Computed values

Task: estimate the HSE06 result for P_Si in tetragonal O4 Si1 Zr1 [I4₁/amd, tetragonal] (remark: some electrons of P_Si(-3) may be the host's own).
Answer: metastable transition level above valence band (-2/-3) 5.42 eV and metastable transition level below conduction band (-2/-3) 1.04 eV